r2SCAN+rVV10 run on LiBe₂AlTe₄ (I4̄2m) finished: hull distance = 41 meV/atom, cohesive energy = 3.50 eV atom⁻¹, density = 4.57 g/cm³, formation energy with SOC = -0.593 eV atom⁻¹
r2SCAN with spin–orbit coupling run on Cs₅TaO₄F₂ (Amm2) finished: energy separation of the spin-split valence bands = 1 meV, SOC-induced conduction-band spin splitting = 0.00 meV
r²SCAN run on CaY4Cu5 (P4/mmm) finished: plasma frequency = 4.44 eV, rms electron group velocity at EF = 5.23 ×10⁵ m/s, ρ·λ = 13.5 ×10⁻¹⁶ Ω m², min. plasma freq. = 3.35 eV, maximum Drude plasma frequency = 4.89 eV, resistivity × MFP along the best axis = 11.3 ×10⁻¹⁶ Ω m²
r²SCAN run on YVOSe₂ (C2/m), Ca substituting for Y (Ca_Y), 1 in 6 finished: lattice parameter along the a axis = 11.52 Å, lattice constant b = 3.689 Å, length of lattice vector c = 8.505 Å, average distance from the dopant site to its 3 nearest neighbors = 2.369 Å, lattice volume change on a per-atom basis = 0.001 %
r2SCAN+U run on Zn3Fe9(PO4)8 (P-1) finished: magnetization = 0.078 T
HSE run on Nd₂NiPtO₆ (P2₁/c) (remark: 4f levels left out) finished: calculated energy gap = 3.48 eV
r²SCAN run on Rh₃Al (P6₃/mmc) finished: plasma frequency = 3.80 eV, rms electron group velocity at EF = 3.16 ×10⁵ m/s, ρ·λ = 12.2 ×10⁻¹⁶ Ω m², min. plasma freq. = 3.67 eV, maximum Drude plasma frequency = 4.04 eV, resistivity × MFP along the best axis = 10.1 ×10⁻¹⁶ Ω m²
r²SCAN run on Nb₂MoO₈ (P1) finished: volume per atom = 14.1 A^3/atom
HSE run on Cd3STe2 (Imm2), -1% biaxial strain in the (001) plane finished: lowest zone-center optical phonon frequency (negative if imaginary) = 38.02 cm⁻¹
r2SCAN+rVV10 run on hexagonal Na₃Sb (P6₃/mmc) finished: avg. Bader vol. (Na) = 12.0 Å^3, avg. Bader vol. (Sb) = 78.9 Å^3
r2SCAN+U run on CsMnGaF6 (Imma) finished: unsigned quadrupole coupling constant (QCC) of Mn = 27.0 MHz, highest pure quadrupole resonance frequency of manganese = 7.62 MHz, EFG Vzz (Ga) = 4.68 ×10²¹ V/m², electric field gradient asymmetry η at the gallium nucleus = 0.03, unsigned quadrupole coupling constant (QCC) of Ga = 19.4 MHz, highest pure quadrupole resonance frequency of gallium = 9.68 MHz
r2SCAN+U run on BaAgCu₂F₈ (I4̄) finished: spin polarization of the current = 100 %